Computed values

At the PET-MAD-S 1.6 (machine-learned potential) level, tetragonal MgZrZn (P4/nmm, tetragonal) (remark: doubtful: it relaxed to a cell whose proportions differ from the given one's by over 8%) shows a volume of the conventional unit cell of 117.9 Å³ and a number of formula units Z of 2.

According to MACE-MPA-0 (machine-learned potential), rhombohedral CsKCl$_2$ (R$\bar{3}$m, rhombohedral) has a volume of the conventional unit cell (hexagonal axes) of 454.8 Å³ and a number of formula units Z of 3.

At the r²SCAN level, tetragonal ordered Sn$_{0.75}$Ge$_{0.25}$ (P$\bar{4}$m2, tetragonal) shows a volume of the conventional unit cell of 128.4 Å³, a number of atoms in the cell of 4 and a volume per atom of 32.09 Å³.

At the SevenNet-0 (machine-learned potential) level, orthorhombic PtAuSn$_8$ (C222, orthorhombic) shows a volume of the conventional unit cell of 512.5 Å³ and a number of atoms in the cell of 20.